{"formula": "KHC2O", "sg": "P-1", "xc": "r2SCAN+rVV10", "V/N [Å3/atom]": 12.2}